First-principles data

Li4SmHgTl4 (P4/m) by DFT (r2SCAN) -> unit-cell volume 219.6 Å³, number of formula units Z 1, volume per atom 21.96 Å³
CaPtCN (P4/nmm) by MACE-MPA-0 (machine-learned potential) -> unit-cell volume 106.6 Å³, number of formula units Z 2